formula & functional & remark & result \\
\hline
orthorhombic Na2PtO2(001)/trigonal SnS2(0001) junction & r2SCAN+rVV10 with HSE06 band edges & - & valence offset (film less substrate) 1.26 eV; conduction offset (film less substrate) 2.17 eV \\
cubic SrSe(100)/tetragonal SrS2(112) junction, fit 2 & r2SCAN+rVV10 with HSE06 band edges & - & valence offset (film less substrate) -0.539 eV; conduction offset (film less substrate) 0.0254 eV \\
tetragonal Si3Ge(112) [diamond structure (110)]/tetragonal CuInS2(110) junction & r2SCAN+rVV10 with HSE06 band edges & - & valence offset (film less substrate) 0.713 eV; conduction offset (film less substrate) 0.349 eV \\
monoclinic As2Te3(100)/cubic SrZrO3(100) junction & r2SCAN+rVV10 with HSE06 band edges & - & valence offset (film less substrate) 1.81 eV; conduction offset (film less substrate) -2.37 eV \\
tetragonal KrF2(112)/orthorhombic PbZrO3(100) junction & r2SCAN+rVV10 with HSE06 band edges & - & valence offset (film less substrate) -1.15 eV; conduction offset (film less substrate) -0.05 eV \\
P43212 Cu2S(102) on R-3m YOF(0001) & r2SCAN+rVV10 with HSE06 band edges & - & valence offset (film less substrate) 2.35 eV; conduction offset (film less substrate) -2.99 eV \\
Fm-3m CaF2(110) on P21/c Sr2B2O5(001) & r2SCAN+rVV10 with HSE06 band edges & - & valence offset (film less substrate) -2.78 eV; conduction offset (film less substrate) 0.549 eV \\
F-43m TaRuSb(110) on P21/m HfSe3(001) & r2SCAN+rVV10 with HSE06 band edges & - & valence offset (film less substrate) 0.520 eV; conduction offset (film less substrate) 0.940 eV \\
rhombohedral Al2O3(0001)/cubic SiC2N4(111) junction & r2SCAN+rVV10 with HSE06 band edges & - & valence offset (film less substrate) -0.44 eV; conduction offset (film less substrate) 2.19 eV \\
R-3m RbErO2(10-11) on I-42d AgAlSe2(110), fit 2 & r2SCAN+rVV10 with HSE06 band edges & 4f levels left out & valence offset (film less substrate) -0.762 eV; conduction offset (film less substrate) 2.01 eV \\
cubic PbSe(100)/tetragonal PdS(001) junction & r2SCAN+rVV10 with HSE06 band edges & - & valence offset (film less substrate) 0.552 eV \\
tetragonal BaZrN2(001)/TiO2(100) (P42/mnm) junction & r2SCAN+rVV10 with HSE06 band edges & - & valence offset (film less substrate) 2.70 eV; conduction offset (film less substrate) 1.31 eV \\